Calculated properties

Formula & Space group & Functional & Result \\
\hline
Y(BF4)3 & R3c & DFT-r2SCAN & conventional cell volume (hexagonal axes) 1295 Å³; number of atoms in the cell 96 \\
PdTa2S4Se2 & C2/m & HSE06+D3(BJ) & volume of the unit cell (18 atoms) 339.8 Å³ \\
Ba$_2$SrMgAg$_2$ & I4/mmm & PET-MAD-S 1.6 (machine-learned potential) & unit cell volume 827.0 Å³; number of formula units Z 4; volume per atom 34.46 Å³ \\
Rh$_2$CoCuAl$_4$ & R$\bar{3}$m & DFT-PBEsol & unit cell volume (hexagonal axes) 304.9 Å³; number of formula units Z 3; volume per atom 12.70 Å³ \\
LiZnH2 & P4/mmm & DFT-r2SCAN & cell volume (4 atoms) 36.19 Å³ \\
InGa3N4 & I-42m & DFT-PBEsol & conventional cell volume 196.8 Å³; number of formula units Z 2 \\
HoMnPS & P2$_1$/c & r²SCAN+rVV10 & conventional cell volume 308.8 Å³; number of atoms in the cell 16 \\
C$_6$H$_6$CdN$_{10}$O$_2$S & P$\bar{1}$ & r²SCAN+rVV10 & volume of the unit cell (Z = 2) 618.8 Å³ \\
C40 WAl$_2$ & - & MACE-MPA-0 (machine-learned potential) & volume of the unit cell (Z = 3) 136.4 Å³; volume per atom 15.15 Å³ \\
MoBe2 & Fd-3m & DFT-r2SCAN & unit cell volume (Z = 8) 248.6 Å³ \\
MgPd$_2$Ga & Cmcm & DFT-r2SCAN & unit cell volume 239.4 Å³; number of formula units Z 4 \\
GaB$_{12}$C$_2$ & R$\bar{3}$m & MACE-MPA-0 (machine-learned potential) & unit cell volume (hexagonal axes) 351.2 Å³; number of formula units Z 3 \\
HgCdSeTe & R3m & DFT-PBE & unit cell volume (hexagonal axes) 405.1 Å³; number of formula units Z 3 \\
Ti$_2$NF$_2$Cl & Pmmm & SevenNet-0 (machine-learned potential) & conventional cell volume 81.96 Å³; number of atoms in the cell 6 \\
MgIr2In & Fm-3m & DFT-PBEsol & unit-cell volume (Z = 4) 248.2 Å³ \\
AgWO$_2$I$_2$ & I$\bar{4}$m2 & r²SCAN+rVV10 & conventional cell volume (12 atoms) 283.4 Å³ \\